[HSE06+SOC] Zn0.25Cd0.75Se/Cd0.125Mg0.875Se on InP(001): CBO (second layer − the first layer) = 0.901 eV, VBO (first layer − the second layer) = 0.742 eV, theoretical band gap Eg of the first layer = 1.51 eV, theoretical band gap Eg of the second layer = 3.15 eV
[r2SCAN+U] LaW8O24 (space group #139): ΔEf = -2.3 eV per atom
[vdW-DF-cx] LHO pyrochlore: V/N = 14 A^3/atom
[r2SCAN+rVV10] CsMnAmSe3 (space group Cmcm): magnetic moment = 0.0 μB/atom